ordered TiSi0.5Ge1.5 [P3m1, #156], in the Sn2SiGe3 lattice by DFT (r2SCAN) => calculated minimum direct band gap 0.609 eV
P-4m2 InGaAs2(100) [zincblende (110)]/Fd-3m Ge(110) by r2SCAN+rVV10 with HSE06 band edges (remark: not checked against measurements) => valence-band edge of InGaAs2 above that of Ge -0.44 eV, conduction-band edge of InGaAs2 above that of Ge -0.56 eV